Q: What does the study of adsorption in HSE06 (starting from r²SCAN+rVV10's structures) give for a (010)-oriented orthorhombic Y$_{2}$Te$_{5}$ surface (No. 63)?
A: The adsorption energy of CO by HSE06 is 0.01 eV.